Computed values

According to r2SCAN+rVV10, cubic K₂S (110) covered by cubic RuAl (110) (remark: this method failed a lab check: work of separation) has a work of separation W_sep of 0.998 J m⁻².
At the r2SCAN+rVV10 level, tetragonal Sr₂TiO₄ (001) covered by cubic LaCd (100) (remark: this method failed a lab check: work of separation) shows a work of separation W_sep of 1.85 J m⁻².
At the r2SCAN+rVV10 level, TiN (001) deposited on B-ended ReB₂ (0001) shows a work of separation W_sep of 1.78 J m⁻², a work of adhesion (capped at twice the metal surface energy) of 1.78 J m⁻², a contact angle (CA) of 90 degrees and a separation between the metal and substrate slabs of 2.28 Å.
According to r2SCAN+rVV10, cubic Co (111) covered by cubic Pt (111), lattice match 3 has a work of separation W_sep of 4.67 J m⁻², a shortest interatomic distance across the interface of 2.41 Å and a contact potential difference Φ(Pt) − Φ(Co) of 0.639 eV.
According to r2SCAN+rVV10, trigonal Ge₂Sb₂Te₅ (0001) covered by cubic LiGa (111) (remark: this method failed a lab check: work of separation) has a work of separation W_sep of 0.546 J m⁻².
At the r2SCAN+rVV10 level, V(110) on TeO2(101) (paratellurite structure) (remark: the interface didn't stay intact; this method failed its lab check) shows a work of separation W_sep of 4.62 J m⁻², a work of adhesion (capped at twice the metal surface energy) of 4.62 J m⁻² and a contact angle (CA) of 55 degrees.
According to r2SCAN+rVV10, F-43m BeTe(110) on R-3c InF3(01-12) has a work of separation W_sep of 1.07 J m⁻², a shortest interatomic distance across the interface of 1.51 Å and an interface dipole of 0.285 eV.
At the r2SCAN+rVV10 level, Pa-3 CuS2(110) on F-43m NdPdBi(110) (remark: this method failed a lab check: work of separation) shows a work of separation W_sep of 2.03 J m⁻².
At the r2SCAN+rVV10 level, hexagonal PtSn (10-11) covered by cubic ErSb (100) shows a work of separation W_sep of 2.07 J m⁻², a shortest interatomic distance across the interface of 2.68 Å and a contact potential difference Φ(ErSb) − Φ(PtSn) of -0.77 eV.
According to r2SCAN+rVV10, orthorhombic BeAl₂O₄ (101) covered by cubic Cu₃Au (100), lattice match 2 (remark: this method failed a lab check: work of separation) has a work of separation W_sep of 1.41 J m⁻².
According to r2SCAN+rVV10, trigonal La₂O₂S (0001) covered by tetragonal Zr₃GeO₈ (001) has a work of separation W_sep of 1.43 J m⁻², a shortest interatomic distance across the interface of 2.16 Å and an interface dipole of 1.58 eV.
According to r2SCAN+rVV10, Pm-3m TbHg(110) on Fm-3m MgO(100), fit 2 (remark: this method failed a lab check: work of separation) has a work of separation W_sep of 0.874 J m⁻².
According to r2SCAN+rVV10, hexagonal SrAgP (0001) covered by orthorhombic Ag₃AsS₄ (010) has a work of separation W_sep of 1.07 J m⁻², a shortest interatomic distance across the interface of 2.82 Å and an interface dipole of 3.19 eV.
According to r2SCAN+rVV10, hexagonal ZnO (10-10) covered by cubic CdO (100) has a work of separation W_sep of 1.32 J m⁻², a shortest interatomic distance across the interface of 2.07 Å and an interface dipole of -1.36 eV.
At the r2SCAN+rVV10 level, Fd-3m PrPt2(110) on Pnma YF3(010) (remark: this method failed a lab check: work of separation) shows a work of separation W_sep of 0.971 J m⁻².
According to r2SCAN+rVV10, tetragonal CuAlSe₂ (101) covered by cubic Cs (110) (remark: this method failed a lab check: work of separation) has a work of separation W_sep of 1.06 J m⁻².
According to r2SCAN+rVV10, Fm-3m MgS(100) on F-43m InAs(110) has a work of separation W_sep of 0.292 J m⁻², a shortest interatomic distance across the interface of 2.93 Å and an interface dipole of -0.0352 eV.
At the r2SCAN+rVV10 level, Ir (001) deposited on polar orthorhombic hafnia-structured HfO₂ (100) (remark: this method failed a lab check: a work of adhesion's change between two substrates) shows a work of separation W_sep of 1.97 J m⁻², a work of adhesion (capped at twice the metal surface energy) of 1.97 J m⁻² and a contact angle (CA) of 116 degrees.
At the r2SCAN+rVV10 level, Cd (0001) deposited on Pt₂Si (101) shows a work of separation W_sep of 1.89 J m⁻², a work of adhesion (capped at twice the metal surface energy) of 0.92 J m⁻², a contact angle (CA) of 0 degrees and a separation between the metal and substrate slabs of 2.22 Å.
At the r2SCAN+rVV10 level, Cu (111) deposited on BaWO₄ (001) (remark: this method failed a lab check: a work of adhesion's change between two substrates) shows a work of separation W_sep of 0.58 J m⁻², a work of adhesion (capped at twice the metal surface energy) of 0.58 J m⁻² and a contact angle (CA) of 133 degrees.
According to r2SCAN+rVV10, rhombohedral RhF₃ (10-14) covered by rhombohedral BaGeF₆ (01-12) has a work of separation W_sep of 1.25 J m⁻², a shortest interatomic distance across the interface of 2.03 Å and an interface dipole of -1.26 eV.
At the r2SCAN+rVV10 level, tetragonal PbTiO₃ (100) covered by GaSe (0001) (P-6m2) shows a work of separation W_sep of 0.344 J m⁻², a shortest interatomic distance across the interface of 3.11 Å and an interface dipole of -0.238 eV.
At the r2SCAN+rVV10 level, rhombohedral CuGaO₂ (01-12) covered by cubic Ba₂MgWO₆ (100) shows a work of separation W_sep of 1.60 J m⁻², a shortest interatomic distance across the interface of 1.99 Å and an interface dipole of -0.79 eV.
At the r2SCAN+rVV10 level, cubic GdSb (100) covered by cubic Pt (100) shows a work of separation W_sep of 3.33 J m⁻², a shortest interatomic distance across the interface of 2.64 Å and a contact potential difference Φ(Pt) − Φ(GdSb) of 1.71 eV.